Calculated properties

| Crystal | Symmetry | Theory | Formation energy [eV per atom] |
|---|---|---|---|
| rhombohedral Mg3ZnInAsSe4 | R3m, No. 160 | r2SCAN meta-GGA | -1.10 |